First-principles data

We ran r²SCAN with the coupling to phonons on Pd₄Cu₂AgH₃ (space group I4mm, #107) and found that its Sommerfeld coefficient γ (r2SCAN, SOC-corrected where applicable) is 7.96 mJ/(mol K²).
We ran r²SCAN with the coupling to phonons on NiCu3 (space group Pm-3m) and found that its Sommerfeld coefficient γ (r2SCAN, SOC-corrected where applicable) is 4.81 mJ/(mol K²).
We ran Eliashberg theory (on r²SCAN's linear response, with PBEsol's spin-orbit correction) on BaAu₆In₄ (space group P6̄, #174) and found that its Sommerfeld coefficient γ (r2SCAN, SOC-corrected where applicable) is 22.58 mJ/(mol K²), its anisotropic Eliashberg T_c (r2SCAN, with any spin-orbit correction) is 3.3 K, its electron-phonon coupling parameter λ_el-ph is 0.96, its isotropic Migdal–Eliashberg critical temperature is 3.2 K, its spread of the SC gap Δ(k) over the FS (r2SCAN, incl. any SOC correction) is 18 % and its clean-limit λ_L (r2SCAN, SOC-corrected where applicable) is 61 nm.
We ran r²SCAN with the coupling to phonons on YZr₃Al₈ (space group P3m1, #156) (spin-orbit: if heavy) and found that its Sommerfeld coefficient γ (r2SCAN, SOC-corrected where applicable) is 13.59 mJ/(mol K²).
When La₂Zn₃Al₆ (space group P6̄2m, #189) is calculated with r²SCAN with the coupling to phonons, the Sommerfeld coefficient γ (r2SCAN, SOC-corrected where applicable) is 9.44 mJ/(mol K²).
When TaSn₂ (space group Fddd, #70) is calculated with Eliashberg theory (on r²SCAN's linear response, with PBEsol's spin-orbit correction), the Sommerfeld coefficient γ (r2SCAN, SOC-corrected where applicable) is 6.66 mJ/(mol K²), the anisotropic Eliashberg T_c (r2SCAN, with any spin-orbit correction) is 5.3 K, the electron-phonon coupling parameter λ_el-ph is 0.90, the isotropic Eliashberg T_c (r2SCAN, SOC-corrected where applicable) is 4.7 K, the spread of the SC gap Δ(k) over the FS (r2SCAN, incl. any SOC correction) is 68 % and the clean-limit λ_L (r2SCAN, SOC-corrected where applicable) is 81 nm.